DFT results

Calculations on β-beryllia with r2SCAN-L yield a volume of the unit cell of 57.29 Å³ and a number of atoms in the cell of 8.
Calculations on V7Nb5Sr8K4O36 in I-4m2 with r2SCAN yield a volume of the unit cell of 1451 Å³ and a number of atoms in the cell of 120.
Calculations on PdMgSrGe2 in I-4m2 with HSE06 yield a volume of the unit cell of 208.5 Å³ and a number of atoms in the cell of 10.
With PBE, we obtain for B2 CoAl in Pm-3m a volume of the unit cell of 23.20 Å³, a number of atoms in the cell of 2 and a volume per atom of 11.60 Å³.
Calculations on Ni2ScP2 in P-3m1 with vdW-DF-C09 yield a volume of the unit cell (Z = 1) of 71.04 Å³ and a volume per atom of 14.21 Å³.
Calculations on BiLuSi2O7 in C2 with PBEsol yield a volume of the unit cell of 290.4 Å³ and a number of formula units Z of 2.
Calculations on In6P4SbAs in C222 with HSE06 yield a volume of the unit cell of 661.6 Å³, a number of atoms in the cell of 24 and a volume per atom of 27.56 Å³.
With LDA, we obtain for zinc-blende CdTe in F-43m a volume of the unit cell of 263.4 Å³ and a number of formula units Z of 4.
Calculations on CoRhP in F-43m with PBEsol yield a volume of the unit cell of 149.5 Å³, a number of formula units Z of 4 and a volume per atom of 12.46 Å³.
With r2SCAN+D4, we obtain for LiCl·H2O in Pmma a volume of the unit cell (Z = 2) of 110.0 Å³.
With vdW-DF, we obtain for Ga2Al2Ca2Ba in R-3m a volume of the unit cell (hexagonal axes, 21 atoms) of 607.1 Å³.
With r2SCAN+rVV10, we obtain for BaCsAs3 in C2/m a volume of the unit cell (Z = 4) of 696.2 Å³.